Computed values

LaRuAl3 [P63/mmc] was studied in r²SCAN, where its unscreened free-carrier plasma energy ħω_p equals 1.88 eV, its unscreened plasma energy (minimum over polarisation directions) equals 1.54 eV, its lowest plasmon energy ħω_pl equals 14.52 eV, its solar-weighted absorptance of an optically thick sample equals 49 %, its visible light transmittance of a 10 nm film equals 25 % and its hyperbolic bandwidth equals 0.00 eV.
a film of La2TiO5(001) (Pnma) on ZnGeP2(110) (I-42d) was studied in r2SCAN+rVV10, where its work of interfacial separation equals 1.27 J m⁻², its shortest film–substrate distance equals 1.81 Å and its interface dipole potential step ΔV equals -2.38 eV.
Within r²SCAN, a disordered solid solution of Si0.867Ir0.133C [F-43m] is found to have an average silicon–carbon nearest-neighbour (NN) separation of 1.89 Å and an average iridium–carbon nearest-neighbour (NN) separation of 2.01 Å.
V2B3 [Cmcm] (no spin) was studied in r²SCAN, where its density ρ equals 5.42 g/cc, its E_coh equals 6.43 eV per atom and its DOS(EF) equals 0.386 per eV per atom.
trigonal NdO2PmSe [P3m1] was studied in r²SCAN, where its nearest-neighbour Pm–O distance equals 2.35 Å, its nearest-neighbour Nd–O distance equals 2.38 Å and its nearest-neighbour Pm–Se distance equals 3.06 Å.
Positive charge carriers (holes) in monoclinic Cu2MgSSiTe3 [Cm] was studied in HSE06 + spin-orbit coupling, where its Seebeck coefficient S at T = 600 K and doping concentration 1e+18 cm⁻³ equals 565 uV/K, its Seebeck coefficient S at T = 600 K and doping concentration 1e+19 cm⁻³ equals 372 uV/K, its Seebeck coefficient S at T = 600 K and doping concentration 1e+20 cm⁻³ equals 208 uV/K and its Seebeck coefficient S at T = 600 K and doping concentration 1e+21 cm⁻³ equals 100 uV/K.
Within r2SCAN+U, rhombohedral CaCrO12P3Ti [R3c] is found to have a me* of 17.00 m₀.
SrN2 [P42/mnm] was studied in r2SCAN shifted to the HSE06 gap, where its theoretical E_onset − Eg equals 0.18 eV, its lowest photon energy with direct absorption coefficient α_dir ≥ 10 μm⁻¹ equals 1.57 eV, its linear absorption coefficient (direct transitions, 589 nm) equals 14 per μm and its ideal solar cell efficiency for a 0.5 μm thick absorber with direct absorption only equals 27.2 %.
A scandium-on-magnesium substitution (ScMg) in wolframite-type magnesium molybdate (site fraction 1/4) was studied in GGA-PBEsol, where its total spin magnetic moment of the cell equals 1 μB and its max. atomic spin moment ms equals 0.320 μB.
Within optPBE-vdW, Ga4Al4N5As3 [P3m1] is found to have a DOS near EF (about ±0.4 eV) of 0.185 states/eV per atom.
A tin-on-nickel substitution (SnNi) in cubic nickel orthosilicate [Fd-3m] (site fraction 1/8) was studied in PBEsol+DMFT, where its maximum dynamically screened moment of a d shell in the paramagnetic state equals 1.894 μB and its largest equal-time local magnetic moment of any d shell equals 1.926 μB.
rhombohedral Hf2SbTe2 [R-3m] was studied in r2SCAN+rVV10, where its DOS at the Fermi level equals 0.34 per eV per atom.